DFT-r2SCAN gives Y2Fe2Si2C [#12] (remark: With all its spins parallel, the crystal lies 48 meV per spin above this order in r2SCAN, which is far less than in the model. So its spins don't follow the model, and none of these values can be relied on) a ΘCW of -769 K.
DFT-PBEsol gives Mg substituting for Bi (8-fold site) in CaRhBi2 [P4/nmm] (1 in 16) a DOS within ~0.4 eV of EF of 0.576 states/eV per atom.
PET-OMat-S (machine-learned potential) gives InAl4NSb4 [#160] (remark: without LO-TO splitting) a top zone-centre optical mode of 688 cm⁻¹.
revTPSS predicts that Ga3AlN2Sb2 [#35] (remark: doubtful: it includes the strain energy of another functional's geometry) has a ΔEf of -0.01 eV per atom.
DFT-r2SCAN predicts that La4Sn2P [C2/m] has a ρλ product along the least favorable axis of 54.4 ×10⁻¹⁶ Ω m² and a charge-current spin polarization Pj of 17 %.
r2SCAN with HSE06 band edges gives interstitial Lu in Lu2WO6 [P2/c] an emission bandwidth at 300 K for hole capture by a center of charge +2 of 0.63 eV.
DFT-r2SCAN predicts that NiZnGa4 [#124] has a magnitude of CQ(Zn) of 4.43 MHz, a highest-frequency Zn NQR line of 1.33 MHz, a zz component of the Ga electric-field-gradient tensor in its principal axis system of -6.41 ×10²¹ V/m², an electric field gradient asymmetry η at the gallium nucleus of 0.16, a magnitude of CQ(Ga) of 26.5 MHz and a highest-frequency Ga NQR line of 13.3 MHz.
DFT-r2SCAN gives Ca2NiIrZn [#44] a modulus of rigidity of 35.8 GPa, a Young modulus of 93.4 GPa, a Poisson's ratio of 0.31, a crystal density of 6.76 g cm⁻³, a modulus of hydrostatic compression of 78.7 GPa and a universal anisotropy of 0.41.
DFT-r2SCAN gives Fe6Pt5Ni [Immm] (+2% biaxial strain in the (100) plane, other dimensions held) a DOS within ~0.4 eV of EF of 0.648 states/eV per atom, an electron spin polarization in an energy window around EF of -56.46 %, a maximum site-projected spin moment of 3.299 Bohr magnetons, an E_strain of 14.63 meV atom⁻¹ and an average in-plane stress (tensile positive) of 8.266 GPa.
DFT-r2SCAN gives ScRu2Al [#123] an orbital-resolved DOS at EF for Sc 3d (eV⁻¹ per Sc atom) of 0.23, an orbital-resolved DOS at EF for Ru 4d (eV⁻¹ per Ru atom) of 1.35 and an orbital-resolved DOS at EF for Al 3p (eV⁻¹ per Al atom) of 0.25.
DFT-r2SCAN predicts that HfZrCuAgSn4 [#25] (1 + 1 superlattice) has a crystal density of 9.193 g cm⁻³, an average nearest-neighbor distance ⟨dNN⟩ of 2.859 Å, a cell length a of 4.153 Å, a b of 4.162 Å, a length of lattice vector c of 9.572 Å and a mean separation ⟨d⟩ between copper and its 12 closest neighbors of 2.973 Å.
DFT-r2SCAN gives Co3Rh2 [#12] a 3d-projected electron count per Co site in the occupied bands of 7.6, a mean energy of the filled cobalt 3d states measured from the Fermi level of -2.94 eV, a 4d-projected electron count per Rh site in the occupied bands of 8.4 and a mean energy of the filled rhodium 4d states measured from the Fermi level of -3.10 eV.